Simulation summary

β-Mg3As2 [P-3m1] was studied in DFT (r2SCAN), where its net magnetization equals 0.0 μB/atom.
Within DFT (r2SCAN), YMn8Fe4 [Cm] is found to have a net magnetization of 0.1 μB/atom.
LuPtSi [P6̄m2] was studied in DFT (PBEsol), where its net magnetization equals 0.0 μB/atom.
HgO₄Te [P2/c] was studied in r2SCAN+rVV10, where its net magnetization equals 0.0 μB/atom.
Within DFT (r2SCAN), NaMgN [P63/mmc] is found to have a net magnetization of 0.0 μB/atom.
ClF₂GeNa [P2₁/m] was studied in r2SCAN+rVV10, where its net magnetization equals 0.0 μB/atom.
Within r2SCAN+rVV10, Si3O5(OH)2 [C2] is found to have a net magnetization of 0.0 μB/atom.
Sc2Hf6Zr [Cmcm] was studied in DFT (r2SCAN), where its net magnetization equals 0.0 μB/atom.
Within r2SCAN+rVV10, BrIrTh [P4/nmm] is found to have a net magnetization of 0.0 μB/atom.
Within DFT (r2SCAN), Ba2Cd9Zn8 [R-3m] is found to have a net magnetization of 0.0 μB/atom.
As₃Li₇Ni₂ [P3m1] was studied in DFT (r2SCAN), where its net magnetization equals 0.0 μB/atom.
YMnBr [P-3m1] was studied in r2SCAN+rVV10, where its net magnetization equals 0.0 μB/atom.